DFT results

Crystal  Symmetry  Theory  Remark  Result
LiGe2N3  C2/m  r²SCAN  -  conventional cell volume (Z = 4) 216.0 Å³
trigonal SbAl3N2P2  P3m1  OFR2  -  unit cell volume 124.5 Å³; number of formula units Z 1; volume per atom 15.56 Å³
BaTiSi3O9  P-6c2  revPBE+D3  -  unit cell volume 379.4 Å³; number of formula units Z 2; volume per atom 13.55 Å³
orthorhombic GaIn3Te3Se  Immm  r²SCAN  -  volume of the unit cell 447.1 Å³; number of formula units Z 2
rhombohedral CSi3Ge4  R3m  PET-MAD-S 1.6 (machine-learned potential)  -  unit cell volume (hexagonal axes) 457.6 Å³; number of atoms in the cell 24
orthorhombic TaTiSi2  Pmm2  PET-OMAD-S (machine-learned potential)  doubtful: it relaxed to a cell whose proportions differ from the given one's by over 8%  volume of the conventional unit cell 60.23 Å³; number of formula units Z 1; volume per atom 15.06 Å³
trigonal Sr3GeTe  P3m1  MACE-MPA-0 (machine-learned potential)  -  volume of the conventional unit cell (5 atoms) 186.8 Å³
tetragonal TbB4  P4/mbm  revPBE  -  conventional cell volume 207.4 Å³; number of atoms in the cell 20
orthorhombic Li2MgSiS4  Aem2  PBEsol  -  unit cell volume (32 atoms) 645.1 Å³; volume per atom 20.16 Å³
tetragonal AgMg2BaSi  I4mm  r²SCAN  -  unit cell volume (10 atoms) 252.4 Å³
tetragonal GaZn3O4  I-42m  PBEsol  -  volume of the conventional unit cell (16 atoms) 193.4 Å³
monoclinic Sb3PS2Se4  Cm  rVV10  -  conventional cell volume 541.0 Å³; number of formula units Z 2; volume per atom 27.05 Å³
trigonal Hg3Cd3S2Se4  P-3m1  PBEsol  -  unit cell volume (12 atoms) 259.8 Å³
HfMnAu6  C2/m  PET-OMat-S (machine-learned potential)  -  cell volume (Z = 2) 284.7 Å³; volume per atom 17.79 Å³
AlB2-type MgB2  P6/mmm  PET-MAD-S 1.6 (machine-learned potential)  -  volume of the unit cell 28.12 Å³; number of atoms in the cell 3; volume per atom 9.373 Å³
cubic AlCNi3  Pm-3m  r²SCAN  -  unit cell volume (5 atoms) 52.32 Å³; volume per atom 10.46 Å³
hexagonal ordered Ta0.5Nb0.5C  P-6  LDA  -  volume of the unit cell 141.3 Å³; number of atoms in the cell 12
Ca2ZrMnO6  Fm-3m  MS-B86bl  not the ground state  unit-cell volume (Z = 4) 487.8 Å³; volume per atom 12.19 Å³
hexagonal Ga4Pt6CaSr  P6/mmm  r²SCAN  -  volume of the conventional unit cell 216.8 Å³; number of atoms in the cell 12; volume per atom 18.07 Å³
tetragonal TiTaSi  P4/mbm  MACE-MPA-0 (machine-learned potential)  -  unit cell volume (Z = 4) 190.0 Å³
tetragonal SCl2  P-42_1m  r²SCAN+rVV10  -  conventional cell volume (6 atoms) 166.1 Å³
monoclinic PaCr2Na3Te6  C2/m  r²SCAN+rVV10  -  volume of the conventional unit cell (24 atoms) 675.6 Å³
trigonal AlBNP  P3m1  MACE-MPA-0 (machine-learned potential)  -  volume of the unit cell 46.94 Å³; number of atoms in the cell 4; volume per atom 11.74 Å³
TlF-I  P4/nmm  rev-vdW-DF2  -  cell volume (4 atoms) 86.03 Å³